* InNiF3 (Pm-3m): r2SCAN0 net magnetic moment 0.00 μB/formula unit
* Ti2InN (P6_3/mmc): PBEsol net magnetic moment 0.00 μB/formula unit